DFT results

- WMoSi4 (space group P4/mmm): DFT-PBEsol unit cell volume 79.99 Å³, number of atoms in the cell 6, volume per atom 13.33 Å³
- Cs2AgAuI3Cl3 (space group Fmm2): DFT-PBE unit cell volume (Z = 4) 1580 Å³